DFT results

r²SCAN+rVV10 gives orthorhombic P₂S₆Zr (space group Fdd2) an energy above hull of 16 meV/atom, a cohesive energy of 4.28 eV/atom and a density of 2.41 g/cm³. r2SCAN predicts that orthorhombic Ba₂Ge₅N₈ (space group Pmn2₁) has an energy above hull of 0.0 meV/atom, a cohesive energy of 4.62 eV/atom and a density of 5.74 g/cm³. r²SCAN+rVV10 predicts that monoclinic BaIn₂P₂ (space group P2₁/m) has an energy above hull of 0.0 meV/atom, a cohesive energy of 3.69 eV/atom and a density of 5.24 g/cm³. r2SCAN gives monoclinic Cu₂HfS₃ (space group P2₁/m) an energy above hull of 0.0 meV/atom, a cohesive energy of 4.86 eV/atom, a density of 5.84 g/cm³ and a formation energy with spin-orbit coupling of -1.023 eV/atom.